Simulation summary

DFT (PBEsol) predicts that NiCu2Zn (P4/mmm) has a computed bandgap energy of 0.00 eV. DFT (PBE) gives half-Heusler LuNiSb (F-43m) a formation enthalpy of -0.86 eV/atom. r2SCAN+rVV10 predicts that CaZnSb2 (P4/nmm) has a net magnetic moment μ of 0.00 μ_B/atom. DFT (PBE) predicts that K3VSe4 (R3c) has a ρ_calc of 3.10 g/cm³, an energy above the convex hull of competing phases of -109 meV atom⁻¹ and a cohesion energy of 3.36 eV/atom.